Ca1 O8 Sr1 Y4 (Amm2, no. 38); SevenNet-0 (machine-learned potential); unit cell volume 417.4 Å³; number of formula units Z 2; volume per atom 14.91 Å³
Au1 Po2 Rb1 (P4/mbm, no. 127); r2SCAN+rVV10; unit cell volume 293.1 Å³; number of formula units Z 2; volume per atom 36.64 Å³
Pt1 S1 Se1 (Cm, no. 8); rVV10; unit cell volume (Z = 6) 374.3 Å³
h-BN-type magnesium oxide; DFT (r2SCAN); unit cell volume (Z = 2) 43.76 Å³
O5 Sn1 Zr2 (Pnma, no. 62); r2SCAN+rVV10; unit cell volume (32 atoms) 423.7 Å³
Ca4 Ge4 Tl3 (C2/m, no. 12); DFT (r2SCAN); unit cell volume (22 atoms) 557.9 Å³
Ta9C3H8 (P3m1, no. 156); DFT (r2SCAN); unit cell volume (20 atoms) 198.2 Å³
Ta2MoCrN4 (P-6m2); r2SCAN+rVV10; unit cell volume (8 atoms) 78.67 Å³
Ga2 In2 S1 Te3 (Fmm2, no. 42); DFT (r2SCAN); unit cell volume 940.6 Å³; number of formula units Z 4
Co1 Ge1 Ni1 Si1 (P2_1, no. 4); DFT-PBE; unit cell volume (8 atoms) 95.79 Å³
Br1 P1 W1 (P-6m2, no. 187); PBE+D3(BJ); unit cell volume (Z = 2) 106.6 Å³; volume per atom 17.77 Å³
As4 Ba1 Cu4 Sr1 (P4mm, no. 99); DFT (r2SCAN); unit cell volume 192.5 Å³; number of atoms in the cell 10
Sr2AuSb (I4/mmm); PET-OMAD-S (machine-learned potential); unit cell volume 233.1 Å³; number of formula units Z 2; volume per atom 29.14 Å³
B3 Rh7 Zn5 (Pmma, no. 51); DFT (r2SCAN); unit cell volume 363.9 Å³; number of formula units Z 2
Al2 As1 N1 (Cm, no. 8); SG4; unit cell volume (Z = 6) 367.4 Å³; volume per atom 15.31 Å³
body-centered cubic molybdenum; revPBE; unit cell volume 31.89 Å³; number of atoms in the cell 2